DFT results

SrCd2As2 (P-3m1) | r²SCAN+rVV10 | ΔEf: -0.78 eV per atom